{"formula": "Li₂S₂Se₂SnZn", "sg": "C2, #5", "xc": "ωB97X", "unit cell volume (Z = 2) [Å³]": 367.6}
{"formula": "Cl₆Cs₂LaNa", "sg": "I4/mmm, #139", "xc": "r²SCAN", "volume of the unit cell (Z = 2) [Å³]": 661.8}
{"formula": "CdLiNaO₄Si", "sg": "Pmm2, #25", "xc": "MACE-MPA-0 (machine-learned potential)", "unit cell volume (8 atoms) [Å³]": 89.94, "volume per atom [Å³]": 11.24}
{"formula": "ZrAgAl2", "sg": "P4/mmm", "xc": "optB88-vdW", "unit cell volume (4 atoms) [Å³]": 72.33}
{"formula": "Na2PbNp3S8", "sg": "R3m", "xc": "r²SCAN+rVV10", "conventional cell volume (hexagonal axes, 42 atoms) [Å³]": 1161}
{"formula": "rock-salt ScN", "sg": "Fm-3m", "xc": "r²SCAN", "cell volume (Z = 4) [Å³]": 91.04, "volume per atom [Å³]": 11.38}
{"formula": "AgCaGa₃", "sg": "I4̄m2, #119", "xc": "r²SCAN", "conventional cell volume (Z = 2) [Å³]": 198.6}
{"formula": "CdS", "sg": "C2", "xc": "rVV10", "cell volume [Å³]": 270.6, "number of formula units Z": 6}
{"formula": "MgSeSrTe", "sg": "R3m, #160", "xc": "revPBE+D3(BJ)", "unit cell volume (hexagonal axes, Z = 3) [Å³]": 329.6}
{"formula": "HfS₆Ti₂", "sg": "C2/m, #12", "xc": "rev-vdW-DF2", "volume of the conventional unit cell (Z = 2) [Å³]": 358.3}
{"formula": "InPbO2", "sg": "P4/mmm", "xc": "r²SCAN", "volume of the conventional unit cell (Z = 1) [Å³]": 65.70}
{"formula": "BiCaClO₂", "sg": "P2₁/m, #11", "xc": "r²SCAN", "unit cell volume [Å³]": 198.2, "number of formula units Z": 2}